We ran PBEsol on the (11-20) surface of AlB2 (space group P6/mmm) (4.5 Å film) (remark: doubtful) and found that its E_vac − E_F is 5.0 eV. We ran r2SCAN+rVV10 on I4/mmm In(101) on Fd-3m ZnGa2O4(111) (remark: this method failed a lab check: work of separation) and found that its ideal work of separation is 2.08 J/m². We ran r2SCAN on hexagonal Ba3La2Ce3O12 (space group P-62m) and found that its net magnetic moment μ is 0.0 μB/atom. We ran r2SCAN+rVV10 with HSE06 band edges on a Zr substitutional on Ho in orthorhombic CsHoCdTe3 (space group Cmcm) and found that its spectral width of the emission at T = 300 K (h⁺ capture, initial q = 0) is 0.29 eV.